DFT results

AuF2 [Immm]
functional: r²SCAN+rVV10
isochoric heat capacity (50 K): 21.0 J/(mol K)
isochoric heat capacity (100 K): 39.3 J/(mol K)
isochoric heat capacity (200 K): 59.7 J/(mol K)
isochoric heat capacity (298 K): 66.9 J/(mol K)
isochoric heat capacity (600 K): 72.6 J/(mol K)
isochoric heat capacity (1000 K): 74.1 J/(mol K)

Sr6P3N [R-3]
functional: r²SCAN+rVV10
isochoric heat capacity (50 K): 83 J/(mol K)
isochoric heat capacity (100 K): 162 J/(mol K)
isochoric heat capacity (200 K): 219 J/(mol K)
isochoric heat capacity (298 K): 235 J/(mol K)
isochoric heat capacity (600 K): 246 J/(mol K)
isochoric heat capacity (1000 K): 248 J/(mol K)

CaMg2ZnF8 [Cmmm]
functional: r2SCAN
isochoric heat capacity (50 K): 38 J/(mol K)
isochoric heat capacity (100 K): 113 J/(mol K)
isochoric heat capacity (200 K): 211 J/(mol K)
isochoric heat capacity (298 K): 252 J/(mol K)
isochoric heat capacity (600 K): 286 J/(mol K)
isochoric heat capacity (1000 K): 294 J/(mol K)

Na₄Sn₂Si₃O₁₂ [R3̄c, No. 167]
functional: r2SCAN
isochoric heat capacity (50 K): 69 J/(mol K)
isochoric heat capacity (100 K): 174 J/(mol K)
isochoric heat capacity (200 K): 307 J/(mol K)
isochoric heat capacity (298 K): 378 J/(mol K)
isochoric heat capacity (600 K): 470 J/(mol K)
isochoric heat capacity (1000 K): 502 J/(mol K)

CrNb₂O₆ [C2/c, No. 15]
functional: r²SCAN+U
isochoric heat capacity (50 K): 22.5 J/(mol K)
isochoric heat capacity (100 K): 66.6 J/(mol K)
isochoric heat capacity (200 K): 133.2 J/(mol K)
isochoric heat capacity (298 K): 169.2 J/(mol K)
isochoric heat capacity (600 K): 207.0 J/(mol K)
isochoric heat capacity (1000 K): 217.8 J/(mol K)

La4Al2O9 [P21/c]
functional: r2SCAN
isochoric heat capacity (50 K): 54 J/(mol K)
isochoric heat capacity (100 K): 136 J/(mol K)
isochoric heat capacity (200 K): 240 J/(mol K)
isochoric heat capacity (298 K): 292 J/(mol K)
isochoric heat capacity (600 K): 348 J/(mol K)
isochoric heat capacity (1000 K): 364 J/(mol K)

MgInF₃ [C2/m, No. 12]
functional: r²SCAN+rVV10
isochoric heat capacity (50 K): 32.0 J/(mol K)
isochoric heat capacity (100 K): 59.0 J/(mol K)
isochoric heat capacity (200 K): 93.0 J/(mol K)
isochoric heat capacity (298 K): 107.5 J/(mol K)
isochoric heat capacity (600 K): 120.0 J/(mol K)
isochoric heat capacity (1000 K): 123.0 J/(mol K)

Sr₇H₁₂Br₂ [P6̄, No. 174]
functional: r2SCAN
isochoric heat capacity (50 K): 105 J/(mol K)
isochoric heat capacity (100 K): 183 J/(mol K)
isochoric heat capacity (200 K): 248 J/(mol K)
isochoric heat capacity (298 K): 319 J/(mol K)
isochoric heat capacity (600 K): 443 J/(mol K)
isochoric heat capacity (1000 K): 491 J/(mol K)